α-tin [Fd3̄m] by LDA -> volume of the conventional unit cell (8 atoms) 274.0 Å³
monoclinic Al₆NiTa [C2] by r²SCAN -> unit cell volume (48 atoms) 714.7 Å³